Simulation summary

Within DFT-r2SCAN, orthorhombic C1 Sc1 Sn2 Y3 in Immm is found to have an interband ε2 (0.5 eV) of 20, an interband ε2 (0.75 eV) of 22, an interband ε2 (1 eV) of 18, an interband ε2 (1.25 eV) of 16, an interband ε2 (1.5 eV) of 16 and an interband ε2 (2 eV) of 21.
Within DFT-HSE06, orthorhombic Cd2 O8 Ru1 U1 in Cmmm is found to have a calculated least direct gap of 1.14 eV, a calculated band gap with spin-orbit coupling of 0.99 eV and a calculated least direct gap with spin-orbit coupling of 1.15 eV.
hexagonal Nb1 Pd1 S2 in P6_3/mmc was studied in DFT-r2SCAN, where its volume equals 18.0 Å³ per atom.
Within DFT (LDA), orthorhombic Ge2 Nb1 Ni2 W1 in Pmn2_1 (remark: doubtful: it includes the strain energy of another functional's geometry) is found to have an energy of mixing from NbNiGe and WNiGe in the Pnma structure of -11.70 meV/atom.
Rb3Ag2MgF9 in P-3m1 was studied in DFT-r2SCAN, where its largest spin moment within a sphere equals 0.46 μB.
Within DFT-HSE06, antisite antimony on the sulfur sublattice in monoclinic S3 Sb2 in C2/m (Wyckoff site 4i, x = 0.43, y = 0, z = 0.15) is found to have a transition level above valence band (+1/-1) of 1.38 eV and a transition level below conduction band (+1/-1) of 0.38 eV.
tetragonal Co1 Ga4 Ir3 in I4/mmm was studied in DFT-r2SCAN, where its largest spin moment within a sphere equals 1.34 μB.
A15 V3Pt was studied in r²SCAN+SOC, where its density of states within about 0.4 eV of the Fermi level equals 1.136 states/eV per atom.
CuAgZnSiS2Te2 in C2 was studied in N12, where its energy of mixing from Cu2ZnSiS2Te2 and Ag2ZnSiS2Te2 in the Fmm2 structure equals 4.179 meV/atom.
Within DFT-r2SCAN, orthorhombic In9 Rh4 Y11 in Cmmm is found to have a mean Bader charge (Y) of 1.53 e, a mean Bader charge (Rh) of -1.73 e and a mean Bader charge (In) of -1.10 e.
Within DFT-HSE06, rhombohedral Ba1 F6 Pt1 in R-3 is found to have a calculated band gap of 4.92 eV.
KH2PO4 in P-1 was studied in DFT-r2SCAN, where its hole mass (at 2° from [110]) equals 6.1 m_e and its hole mass (at 25° from [1−1−1]) equals 27 m_e.
the orthorhombic Br3 Cs1 Eu1 (010) surface in Pnma (Br termination above Eu, from the bulk band edges) was studied in r²SCAN+rVV10, where its surface ionization energy equals 2.99 eV.
Within PBEsol+DMFT, Hf2NbVN4 in P-1 (P-1 order with 80% unlike pairs) is found to have a largest lasting moment of a d shell in the paramagnet of 0.291 μB, a largest instantaneous moment of a d shell of 1.776 μB and a mass enhancement of the quasiparticles of 1.366.
Cu2HgGeSe3Te in Ama2 was studied in DFT-r2SCAN, where its volume equals 24.6 Å³ per atom.
Within EAM (force field), cubic Co1 Ni1 in Pm-3m is found to have a volume of 12.5 Å³ per atom.
AmTaF7 in P21/m was studied in DFT-r2SCAN, where its magnetic moment equals 0.78 μB per atom.
huntite-type SmFe3(BO3)4 was studied in DFT-HSE06 (remark: 4f levels left out), where its calculated band gap equals 3.75 eV.
Within r²SCAN+rVV10, Cs2NpS2Cl2 in I4/mmm is found to have a magnetic moment of 0.00 μB per atom.
Within DFT-r2SCAN, hexagonal Fe3 Mo4 in P6/mmm is found to have a field gradient Vzz (Fe) of 2.01 ×10²¹ V/m² and a field gradient's asymmetry (Fe) of 0.13.
Within DFT-r2SCAN, tetragonal In2 O3 in P4_2/nmc is found to have a density of 6.82 g/cm³ and a cohesive energy of 4.34 eV/atom. Measurements on In2 O3 (bcc, Ia-3) find a density of 7.18 g/cm³. Measurements on In2 O3 (cubic, Ia-3) find a cohesive energy of 2152 kJ/mol (atomization energy at 0 K).
Within DFT-r2SCAN, tetragonal B7 N4 Sb3 in I-4m2 is found to have a formation energy of 0.23 eV per atom.
Within r²SCAN+rVV10, orthorhombic Ga2 Sr1 Te4 in Cccm is found to have an electron effective mass of 0.24 electron masses.
tetragonal N4 Nb1 Ti4 in I4/m was studied in DFT-PBEsol, where its shear modulus equals 153 GPa and its Young's modulus equals 385 GPa.
orthorhombic Li1 O3 Pu1 in Pnma was studied in r²SCAN+U, where its mean Bader basin volume (Li) equals 3.5 Å³, its mean Bader basin volume (Pu) equals 14.8 Å³ and its mean Bader basin volume (O) equals 15.0 Å³.
monoclinic Br4 F2 K2 W1 in C2/m was studied in DFT-HSE06, where its calculated band gap equals 1.71 eV.
Within MS2, trigonal Ba1 Cu2 Ga2 Y1 in P-3m1 is found to have a density of states within about 0.2 eV of the Fermi level of 0.696 states/eV per atom.
Within DFT-r2SCAN, orthorhombic As1 Nb1 O5 in Pna2_1 is found to have a bulk over shear modulus of 1.38, a longitudinal sound speed of 5.35 km/s, a transverse sound speed of 3.24 km/s, a mean sound speed of 3.59 km/s, a Debye temperature of 430 K and a minimum lattice thermal conductivity of 1.1 W/(m K).
Sn on Ga's site in KGaH4 in Pnma (in equilibrium with the phases into which the crystal would decompose) was studied in r²SCAN with HSE06 band edges (remark: further charges may be stable), where its formation energy with Fermi level at valence band top (charge +1) equals -1.84 eV, its formation energy with Fermi level at valence band top (charge 0) equals 2.20 eV and its formation energy with Fermi level at valence band top (charge -1) equals 6.15 eV.
Within DFT-r2SCAN, VGaAl2 in I-4m2 is found to have a states at the Fermi level per eV per atom of its element (V 3d) of 0.59, a states at the Fermi level per eV per atom of its element (Ga 4s) of 0.001, a states at the Fermi level per eV per atom of its element (Ga 4p) of 0.026 and a states at the Fermi level per eV per atom of its element (Al 3p) of 0.016.
Within r²SCAN+D3(BJ), trigonal Ge3 S4 Te2 in P3m1 (+1% biaxial strain parallel to (0001)) is found to have a density of states within about 0.2 eV of the Fermi level of 0.503 states/eV per atom and an energy relative to the unstrained cell of 2.289 meV/atom.
monoclinic F5 Ga1 Sn1 in C2/c was studied in r²SCAN shifted to the HSE06 gap, where its onset of direct absorption at 1 per μm equals 4.97 eV, its calculated onset above band gap equals 0.01 eV, its onset of direct absorption at 10 per μm equals 5.10 eV, its direct absorption at 589 nm equals 0.00 per μm and its efficiency of an ideal solar cell 0.5 μm thick by direct absorption equals 0.0 %.